When a substitutional magnesium impurity at the gallium site in wolframite-type gallium orthotantalate (P2/c) is calculated with r²SCAN with HSE06 band edges, the photoluminescence linewidth at room temperature for recombination of a conduction-band electron with the defect in charge state 0 is 0.71 eV.
We ran r²SCAN with HSE06 band edges on Li on Sr's site in Sr2NF (Fd-3m) (remark: further charges may be stable) and found that its photoluminescence linewidth at room temperature for recombination of a conduction-band electron with the defect in charge state 0 is 0.45 eV.
We ran r²SCAN with HSE06 band edges on a substitutional magnesium impurity at the gallium site in triclinic ordered In0.5Ga1.5O3 (P-1) (Wyckoff position 2i (0.42, 0.69, 0.82)) and found that its photoluminescence linewidth at room temperature for recombination of a conduction-band electron with the defect in charge state 0 is 0.63 eV.
When N on O's site in Sr3Ga2O6 (I4/mmm) (site 8g at 0 0.5 0.08) is calculated with r²SCAN with HSE06 band edges, the emission FWHM at room temperature for hole capture in charge state -1 is 0.59 eV.
We ran r²SCAN with HSE06 band edges on aluminum on the calcium site in grossular (Al2Ca3Si3O12) and found that its emission FWHM at room temperature for hole capture in charge state 0 is 0.83 eV.
We ran r²SCAN with HSE06 band edges on a substitutional vanadium impurity at the titanium site in brookite titanium(IV) oxide and found that its emission FWHM at room temperature for hole capture in charge state 0 is 0.59 eV.
We ran r²SCAN with HSE06 band edges on a substitutional magnesium impurity at the gallium site in rhombohedral gallium(III) fluoride (GaF3) (R-3c) (remark: further charges may be stable) and found that its photoluminescence linewidth at room temperature for recombination of a conduction-band electron with the defect in charge state 0 is 0.88 eV.
We ran DD-RSH-CAM on a substitutional magnesium impurity at the scandium site in monoclinic ordered Sc0.125Al0.875N (Cm) (remark: further charges may be stable) and found that its photoluminescence linewidth at room temperature for recombination of a conduction-band electron with the defect in charge state 0 is 0.64 eV.
When a manganese interstitial defect in zincite (zinc monoxide) is calculated with DD-RSH-CAM, the photoluminescence linewidth at room temperature for recombination of a conduction-band electron with the defect in charge state +3 is 0.85 eV.
When an aluminum vacancy defect in rhombohedral ordered Ga0.25Al1.75O3 (R-3) (18f lattice site located at 0.0, 0.5, 0.15) is calculated with HSE06, the photoluminescence linewidth at room temperature for recombination of a conduction-band electron with the defect in charge state -2 is 0.85 eV.
We ran DD-RSH-CAM on a substitutional tungsten impurity at the lithium site in LiNbO3-type lithium metatantalate and found that its emission FWHM at room temperature for hole capture in charge state +4 is 0.85 eV.
We ran r²SCAN+rVV10 with HSE06 band edges on a substitutional fluorine impurity at the selenium site in orthorhombic CsAsSe2 (Pbca) (on the 8c site with fractional coordinates (0.14, 0.03, 0.42)) and found that its photoluminescence linewidth at room temperature for recombination of a conduction-band electron with the defect in charge state 0 is 0.31 eV.
When Tb on W's site in WOBr4 (I4) is calculated with r²SCAN+rVV10 with HSE06 band edges (remark: further charges may be stable), the emission FWHM at room temperature for hole capture in charge state -2 is 0.45 eV.
When a substitutional calcium impurity at the dysprosium site in cubic dysprosium sesquioxide (Dy2O3) (Ia-3) (at (0, 0, 0), Wyckoff 8a) is calculated with r²SCAN with HSE06 band edges (remark: further charges may be stable), the photoluminescence linewidth at room temperature for recombination of a conduction-band electron with the defect in charge state 0 is 0.60 eV.
When W on Ta's site in Zn2TaN3 (Cmc21) is calculated with r²SCAN with HSE06 band edges, the emission FWHM at room temperature for hole capture in charge state 0 is 0.51 eV.
When ruthenium on the yttrium site in cubic RuYNaH6 (F-43m) is calculated with r²SCAN with HSE06 band edges (remark: further charges may be stable), the photoluminescence linewidth at room temperature for recombination of a conduction-band electron with the defect in charge state +1 is 0.53 eV.
We ran r²SCAN with HSE06 band edges on a substitutional nitrogen impurity at the selenium site in cubic ordered Mg0.25Zn0.75Se (P-43m) (remark: further charges may be stable) and found that its photoluminescence linewidth at room temperature for recombination of a conduction-band electron with the defect in charge state 0 is 0.47 eV.
When Zr on Lu's site in LuNbO4 (P2/c) is calculated with r²SCAN with HSE06 band edges (remark: further charges may be stable), the emission FWHM at room temperature for hole capture in charge state 0 is 0.61 eV.
We ran r²SCAN with HSE06 band edges on a nickel interstitial defect in rocksalt magnesium monoxide (remark: further charges may be stable) and found that its emission FWHM at room temperature for hole capture in charge state 0 is 0.80 eV.
We ran r²SCAN with HSE06 band edges on a magnesium vacancy defect in tilasite (CaMgAsO4F) and found that its photoluminescence linewidth at room temperature for recombination of a conduction-band electron with the defect in charge state -1 is 0.78 eV.
When Ca on Sn's site in Ca2SnO4 (Pbam) is calculated with r²SCAN with HSE06 band edges, the photoluminescence linewidth at room temperature for recombination of a conduction-band electron with the defect in charge state -1 is 0.56 eV.
When a substitutional magnesium impurity at the aluminum site in orthorhombic AlTbSr2Se5 (Cmc2_1) is calculated with r²SCAN+rVV10 with HSE06 band edges, the photoluminescence linewidth at room temperature for recombination of a conduction-band electron with the defect in charge state 0 is 0.50 eV.
We ran r²SCAN+rVV10 with HSE06 band edges on a substitutional chlorine impurity at the sulfur site in monoclinic PtP2S6 (C2) (on the 4c site with fractional coordinates (0.24, -0.0, 0.76)) and found that its photoluminescence linewidth at room temperature for recombination of a conduction-band electron with the defect in charge state +1 is 0.38 eV.
We ran r²SCAN with HSE06 band edges on As vacancy in Ga4AsP3 (P-43m) (remark: further charges may be stable) and found that its emission FWHM at room temperature for hole capture in charge state 0 is 0.39 eV.